DFT results

When AlTiW2Ta4 (P4/mmm, no. 123) (1 + 1 superlattice) is calculated with r2SCAN+SOC, the volume per atom is 17.0 A^3/atom.
We ran RPA@r2SCAN on ZnNiPdLa (R3m, no. 160) and found that its formation energy is -0.51 eV atom⁻¹.
We ran r2SCAN+rVV10 on Cs3AgSe2 (R-3c) and found that its volume per atom is 43.6 A^3/atom.
We ran r2SCAN+rVV10 shifted to the HSE06 gap on GdS2Br2 (P-1, no. 2) and found that its n(0) is 2.09, its high-frequency relative permittivity is 4.37, its real part of the complex refractive index at 589 nm is 2.24, its Δn(λ → ∞) is 0.252, its birefringence at a wavelength of 589 nm is 0.391 and its E_onset (direct absorption, α = 1/μm) is 2.47 eV.
We ran DFT (r2SCAN) on TiHfCAs (P-6m2, no. 187) and found that its color coordinate L* is 71, its a* coordinate in CIELAB color space is -1, its b* is 0.00 and its chroma C* is 1.
We ran r2SCAN+rVV10 on Ba6SbS4 (Cmcm, no. 63) and found that its electron population outside the atomic regions per formula unit is 0.15.
We ran PET-MAD-S 1.6+D3(BJ) (machine-learned potential) on InAlSb2 (P-4m2) (+1.6% biaxial strain in the (001) plane, other dimensions held) and found that its lowest optical-branch frequency at the BZ center (negative for an imaginary mode) is 43.72 cm⁻¹.
When TiNi on top of Si(111) is calculated with DFT (r2SCAN), the energy per unit interface area is -0.37 J m-2.